First-principles data

| crystal | symmetry | method | result |
|---|---|---|---|
| Fe2CoGa | P4/mmm | PET-OMat-S (machine-learned potential) | volume of the unit cell 48.09 Å³; number of formula units Z 1; volume per atom 12.02 Å³ |
| BaV2O5(OH) | P1 | r2SCAN+U | volume of the conventional unit cell 143.5 Å³; number of formula units Z 1 |
| MoAl5 | P-62m | MS1 | volume of the unit cell 92.85 Å³; number of formula units Z 1; volume per atom 15.48 Å³ |
| Zr6NiGe2 | P-62m | SevenNet-l3i5 (machine-learned potential) | unit cell volume (9 atoms) 179.4 Å³ |